We ran r²SCAN on VMnNi14 (P4/mmm) and found that its closest Ni–Ni contact distance is 2.46 Å, its shortest Mn–Ni distance is 2.48 Å and its shortest V–Ni distance is 2.48 Å.
When orthorhombic LaSrAsO (Pmc2$_{1}$, orthorhombic) is calculated with r2SCAN+rVV10, the average Bader volume per Sr atom is 21.9 Å3, the average Bader volume per La atom is 22.1 Å3, the average Bader volume per As atom is 46.1 Å3 and the average Bader volume per O atom is 19.1 Å3.
When monoclinic VMnTe$_{4}$ (P2/m, monoclinic) is calculated with r2SCAN+rVV10, the single-crystal elastic constant C44 is 28.9 GPa, the single-crystal elastic constant C55 is 12.4 GPa, the single-crystal elastic constant C66 is 13.1 GPa, the single-crystal elastic constant C15 is 0.1 GPa, the single-crystal elastic constant C25 is -6.4 GPa and the single-crystal elastic constant C35 is 7.2 GPa.
We ran r2SCAN+D3(BJ) on Ba2Al2O5 (I-42m) and found that its average electronic part of the relative permittivity is 3.581, its long-wavelength refractive index n$_{∞}$ averaged over polarisation directions is 1.892 and its optical anisotropy Δn (n$_{e}$ − n$_{o}$) is 0.002.
We ran r2SCAN+U on triclinic WLaSrBaO$_{6}$ (P$\bar{1}$, triclinic) and found that its highest lattice vibrational frequency is 768 1/cm, its phonon band centre is 269 1/cm, its Debye temperature θ$_{D}$ from the average phonon frequency is 515 K, its largest phonon band gap is 68 1/cm, its E$_{ZPE}$ is 50.0 meV atom⁻¹ and its specific heat at constant volume at 298 K is 0.327 J g⁻¹ K⁻¹.
We ran r2SCAN with spin–orbit coupling on hole carriers in Cu3Au-type Pt$_{3}$Ti (remark: The undoped crystal's own electrons and holes change the coefficient by 10 μV/K or more up to 10²¹ per cm³ at 300 K, up to 10²¹ at 600 K and up to 10²¹ at 900 K, and the second set's often at heavier doping and lower temperature too. Those values, of which some even have their sign reversed, hang on the overlap, and on giving electrons and holes the same relaxation time. HSE06 gives these bands no gap) and found that its peak τ-scaled power factor σS²/τ at 900 K is 0.0028 ×10¹⁰ W/(m K² s).
When an oxygen vacancy defect (VO) in triclinic MgMoO$_{4}$·H$_{2}$O (P$\bar{1}$, triclinic) (site 2i at 0.41 0.03 0.22, in the growth that favours it most) is calculated with r2SCAN with HSE06 band edges (remark: further charges may be stable), the formation energy at the VBM for charge state +2 is -4.27 eV, the formation energy at the VBM for charge state +1 is -0.52 eV and the formation energy at the VBM for charge state 0 is 1.58 eV.
We ran r²SCAN on CaNiCu11 (C2/m) and found that its single-crystal elastic constant C46 is -0.6 GPa.
We ran r2SCAN with HSE06 band edges on substitutional carbon on the nitrogen site (CN) in hexagonal GaCa$_{6}$N$_{5}$ (P6$_{3}$/mcm, hexagonal) (site 6g at 0.7 0 0.25) and found that its donor level (+/0) above E$_{v}$ is 0.49 eV, its donor level (+/0) below E$_{c}$ is 1.14 eV, its acceptor level (0/-) above E$_{v}$ is 1.47 eV and its acceptor level (0/-) below E$_{c}$ is 0.16 eV.
We ran r²SCAN on tetragonal NiCoSb (P4/nmm, tetragonal) and found that its cell volume per atom is 15.3 Å³ per atom.
When NbCoRu (P63/mmc) is calculated with r²SCAN, the Im ε$_{inter}$ at ħω = 3 eV is 34 and the Im ε$_{inter}$ at ħω = 5 eV is 12.
When the (0 0 1) tetragonal TaScGe surface (P4/nmm, tetragonal) (Sc termination above Ge) is calculated with r²SCAN, the E$_{surf}$ is 1.12 J/m².
When C15 Mg$_{2}$La is calculated with GGA-PBEsol, the magnetic moment is 0.00 μB/atom.
We ran r2SCAN+U+rVV10 on monoclinic Mn$_{4}$SiO$_{7}$TeBr$_{2}$ (P2$_{1}$/m, monoclinic) and found that its shortest Si–O distance is 1.63 Å, its shortest O–Te distance is 1.90 Å, its shortest Mn–O distance is 2.06 Å and its shortest Mn–Br distance is 2.57 Å.
We ran r²SCAN on tetragonal InZn$_{4}$Sr$_{2}$Ge$_{3}$ (P$\bar{4}$m2, tetragonal) and found that its magnitude of e²qQ/h at the In site is 312 MHz and its highest-frequency In NQR line is 52.1 MHz.
We ran r²SCAN on orthorhombic Si$_{2}$Te (Cmcm, orthorhombic) and found that its mass per unit volume is 3.81 g/cc, its E$_{hull}$ (compound itself excluded from the hull) is 64 meV atom⁻¹ and its E$_{coh}$ per atom is 3.88 eV/atom.